Computed values

According to HSE06+SOC, electrons in the conduction band of MgCaGe2O6 (space group C2/c) has a 900 K Seebeck coefficient when doped to 1e+18 carriers per cubic centimeter of -519 μV K⁻¹, a 900 K Seebeck coefficient when doped to 1e+19 carriers per cubic centimeter of -323 μV K⁻¹ and a 900 K Seebeck coefficient when doped to 1e+20 carriers per cubic centimeter of -144 μV K⁻¹.
At the DFT (PBEsol) level, PbFe2Ca3O9 (space group P-3m1) shows a heat of formation of -1.88 eV atom⁻¹.